First-principles data

Within r²SCAN, the strontium–fluorine complex (Sr_La–F_O) in hexagonal La₂O₃ is found to have an E(d = 4.79 Å) − E(nearest pair) for q = 0 (lowest found) of 0.10 eV and an E(d = 5.15 Å) − E(nearest pair) for q = 0 (lowest found) of 0.07 eV.